We ran r²SCAN on Ca₄RhIn (C2/c, no. 15) and found that its imaginary dielectric function ε2 (interband only) at 0.5 eV is 58, its imaginary dielectric function ε2 (interband only) at 0.75 eV is 54, its imaginary dielectric function ε2 (interband only) at 1 eV is 38, its imaginary dielectric function ε2 (interband only) at 1.25 eV is 26, its imaginary dielectric function ε2 (interband only) at 1.5 eV is 20 and its imaginary dielectric function ε2 (interband only) at 2 eV is 11.
We ran HSE on SnGe₂Br₆ (P3̄m1, no. 164) and found that its calculated energy band gap is 2.6 eV.
We ran r2SCAN+rVV10 on AsS₅F (P1, no. 1) and found that its hole effective mass mh* at 7° from the b* axis is 0.37 m₀, its valence-band hole effective mass at an angle of 9° to a is 1.1 m₀ and its effective mass of holes at 11° to the ab-plane normal is 3.2 m₀.
When D023 hafnium trialuminide (I4/mmm, no. 139) is calculated with r2SCAN, with independent particles, the optical constant k of the film at 193 nm is 2.75, the thin-film refractive index (n) at λ = 193 nm is 1.08 and the film thickness required to reach an optical density of 3 at 193 nm is 40 nm.
When BiFe₂OsO₈ (Cmmm, no. 65) is calculated with r2SCAN+U, the ħω_p is 0.61 eV, the Fermi velocity vF (rms) is 1.03 ×10⁵ m/s, the ρλ is 153 ×10⁻¹⁶ Ω m², the minimum plasma frequency is 0.23 eV, the maximum plasma frequency is 0.80 eV and the ρ × λ (best axis) is 94.1 ×10⁻¹⁶ Ω m².
When YFe₂B₆ (Immm, no. 71) is calculated with r²SCAN, the formation enthalpy is -0.5 eV per atom.
When a Ca dopant on a Cs site (Ca_Cs) in CsNO₂ (caesium nitrite) (P3₁21, no. 152) is calculated with r2SCAN with HSE06 band edges, the (1+/0) thermodynamic transition level above the valence band edge is 2.98 eV, the (1+/0) thermodynamic transition level below the conduction band edge is 1.32 eV, the (0/1−) thermodynamic transition level above the valence band edge is 4.06 eV and the (0/1−) thermodynamic transition level below the conduction band edge is 0.23 eV.
When SrSc₃O₅ (Cmcm, no. 63) is calculated with r²SCAN, the ρ is 4.53 g/cc, the signed distance to the hull of all other phases (positive above) is 41 meV per atom, the cohesion energy is 6.64 eV per atom and the DOS at the Fermi level is 0.23 per eV per atom.
We ran r²SCAN on HfZr₃Au₂ (P4mm, no. 99) and found that its lattice constant a is 3.281 Å, its unit-cell edge length c is 11.67 Å, its ρ is 11.18 g/cc and its average nearest-neighbor distance ⟨dNN⟩ is 2.968 Å.
We ran HSEsol on MgCu₂TiO₄ (I4̄, no. 82) and found that its calculated smallest direct gap is 2.029 eV.
When the S vacancy (V_S) in Au₃SbS₃ (R3c, no. 161) is calculated with r2SCAN with HSE06 band edges (remark: further charges may be stable), the Franck-Condon shift dFC for capture of an electron by a center of charge +2 is 0.27 eV, the average vibrational quantum for electron capture by a centre of charge +2 is 15 meV and the Huang–Rhys factor S (lower bound, electron capture, q = +2) is 18.5.
We ran r²SCAN on Li10Mg4O9 (P42/nmc) and found that its volume per atom is 9 Å^3/atom.